DFT results

## tetragonal ordered Hf₀.₅Ti₀.₅IrZnGa in P4̄m2
PBEsol+DMFT results
Sommerfeld coefficient γ: 0.436 mJ/(mol K²)

## orthorhombic Bi1 Cu1 O4 in Cmmm, under biaxial strain of -0.5% in the (001) plane
PBEsol+DMFT results
Sommerfeld coefficient γ: 9.234 mJ/(mol K²)

## cubic Co1 Cr3 in Pm3̄n, -1.6% [001] uniaxial strain
PBEsol+DMFT results
Sommerfeld coefficient γ: 25.640 mJ/(mol K²)

## tetragonal Fe1 Ta1 Zr2 in P4mm
PBEsol+DMFT results
Sommerfeld coefficient γ: 20.028 mJ/(mol K²)

## orthorhombic Al1 Co3 Ti2 (100) surface in Cmmm, film 4.1 angstroms in thickness
PBEsol+DMFT results
Sommerfeld coefficient γ: 25.896 mJ/(mol K²)

## orthorhombic Ag3 Al3 Ti2 in Pmmm
PBEsol+DMFT results
Sommerfeld coefficient γ: 18.040 mJ/(mol K²)

## tetragonal Co2 Pd1 Si2 (100) surface in P4/mbm, film 6.6 angstroms in thickness
PBEsol+DMFT results
Sommerfeld coefficient γ: 18.520 mJ/(mol K²)

## tetragonal Cr1 Ir6 Ta1 in P4/mmm
PBEsol+DMFT results
Sommerfeld coefficient γ: 35.224 mJ/(mol K²)

## Co2Cu2Al in R-3m
PBEsol+DMFT results
Sommerfeld coefficient γ: 14.090 mJ/(mol K²)

## Hf2Ti2Mn3Ir in Pmmm
PBEsol+DMFT results
Sommerfeld coefficient γ: 23.064 mJ/(mol K²)

## cubic Co₂O₃ (cobaltic oxide) in Ia3̄
PBEsol+DMFT results
Sommerfeld coefficient γ: 29.945 mJ/(mol K²)

## trigonal Pt1 Se2 Te2 V1 in P3̄m1, constrained to the TaPtSe₂Te₂ lattice
PBEsol+DMFT results
Sommerfeld coefficient γ: 23.148 mJ/(mol K²)

## cubic Co2 W1 in Fd3̄m
PBEsol+DMFT results
Sommerfeld coefficient γ: 17.280 mJ/(mol K²)

## orthorhombic P2 Ta1 V1 in Pmc2₁
PBEsol+DMFT results
Sommerfeld coefficient γ: 4.828 mJ/(mol K²)

## tetragonal Mo1 Rh8 in I4/mmm, under biaxial strain of -1% in the (001) plane
PBEsol+DMFT results
Sommerfeld coefficient γ: 27.945 mJ/(mol K²)

## orthorhombic Ni1 V4 in Fmmm
PBEsol+DMFT results
Sommerfeld coefficient γ: 22.610 mJ/(mol K²)

## orthorhombic C4 Fe1 Sc3 (010) surface in Immm, film 6.5 angstroms in thickness
PBEsol+DMFT results
Sommerfeld coefficient γ: 26.944 mJ/(mol K²)

## orthorhombic Fe2 Ir1 Ru1 Si4 Sr2 in C222
PBEsol+DMFT results
Sommerfeld coefficient γ: 26.53 mJ/(mol K²)

## Ag1 In1 Ti1, (112̄0) thin film, about 9 Å thick, with mercury in place of the outermost silver
PBEsol+DMFT results
Sommerfeld coefficient γ: 9.864 mJ/(mol K²)

## tetragonal Ca1 Co4 La1 P4 (101) surface in P4/mmm, film 10.6 angstroms in thickness
PBEsol+DMFT results
Sommerfeld coefficient γ: 29.12 mJ/(mol K²)

## tetragonal Co1 In5 La1 in P4/mmm
PBEsol+DMFT results
Sommerfeld coefficient γ: 7.665 mJ/(mol K²)

## tetragonal Co1 Pt2 in I4/mmm
PBEsol+DMFT results
Sommerfeld coefficient γ: 51.12 mJ/(mol K²)

## Ru2 Si1 W1, (110) thin film, around 8 Å in thickness, indices relative to the ordered structure's axes, outermost Ru exchanged for Fe
PBEsol+DMFT results
Sommerfeld coefficient γ: 25.096 mJ/(mol K²)

## Mo2In2C in P63/mmc
PBEsol+DMFT results
Sommerfeld coefficient γ: 5.480 mJ/(mol K²)